1. silver lead bromide AgPbBr3 [#148]: r2SCAN+rVV10 volume of the conventional unit cell (hexagonal axes) 935.4 Å³, number of formula units Z 6
2. BaAgAuTe2 [Cmme]: PET-OMAD-S (machine-learned potential) volume of the conventional unit cell 576.8 Å³, number of atoms in the cell 20
3. Ti2P [P-62m]: PW91 volume of the conventional unit cell 134.1 Å³, number of atoms in the cell 9
4. Zn6S5Se [P3m1]: SevenNet-0 (machine-learned potential) volume of the conventional unit cell 249.4 Å³, number of atoms in the cell 12, volume per atom 20.78 Å³
5. MgZn3S4 [P3m1]: vdW-DF-cx volume of the conventional unit cell 162.9 Å³, number of atoms in the cell 8
6. L10 NbIr: optB86b-vdW volume of the conventional unit cell (2 atoms) 31.69 Å³, volume per atom 15.84 Å³
7. Sn6PSe3S2 [#12]: r2SCAN+rVV10 volume of the conventional unit cell 595.0 Å³, number of atoms in the cell 24, volume per atom 24.79 Å³
8. yttrium phosphide YP5 [#11]: MACE-MPA-0 (machine-learned potential) volume of the conventional unit cell (12 atoms) 249.5 Å³
9. KSrIrH6 [F-43m]: r2SCAN volume of the conventional unit cell (36 atoms) 463.7 Å³
10. cobalt palladium iridium germanide CoPd2IrGe8 [#5]: r2SCAN volume of the conventional unit cell 389.9 Å³, number of atoms in the cell 24, volume per atom 16.25 Å³
11. mercury cadmium sulfide HgCd2S3 [#186]: PBE+D3 volume of the conventional unit cell 299.0 Å³, number of formula units Z 2
12. BeZn3At8 [#5]: rVV10 volume of the conventional unit cell 946.3 Å³, number of formula units Z 2
13. intermetallic Zr14CoNi2Cu17 [#1]: r2SCAN volume of the conventional unit cell 542.6 Å³, number of formula units Z 1, volume per atom 15.96 Å³
14. MoW3Rh8 [Cm]: SevenNet-0 (machine-learned potential) volume of the conventional unit cell 352.4 Å³, number of formula units Z 2
15. BaSrCa2Li [P4/mmm]: PBEsol volume of the conventional unit cell (5 atoms) 226.2 Å³
16. AmAu4 [I4/mmm]: r2SCAN volume of the conventional unit cell (10 atoms) 212.1 Å³
17. elpasolite Cs2NaUCl6: r2SCAN+rVV10 volume of the conventional unit cell 1275 Å³, number of atoms in the cell 40, volume per atom 31.87 Å³
18. In2AlN2Sb [#164]: r2SCAN volume of the conventional unit cell 93.86 Å³, number of atoms in the cell 6
19. LiHgAsO4 [Cmcm]: r2SCAN volume of the conventional unit cell 358.1 Å³, number of atoms in the cell 28
20. intermetallic V3Sn [#223]: r2SCAN volume of the conventional unit cell (8 atoms) 127.0 Å³
21. intermetallic Ni4Cu3 [#139]: EAM (force field) volume of the conventional unit cell 159.8 Å³, number of atoms in the cell 14
22. niobium vanadium oxide NbV3O8 [#21]: SevenNet-l3i5 (machine-learned potential) volume of the conventional unit cell (Z = 2) 292.9 Å³
23. WC-type ZrS: PET-OMat-S (machine-learned potential) volume of the conventional unit cell (2 atoms) 35.87 Å³, volume per atom 17.94 Å³
24. trigonal Te: PBE+D3 volume of the conventional unit cell 98.93 Å³, number of atoms in the cell 3, volume per atom 32.98 Å³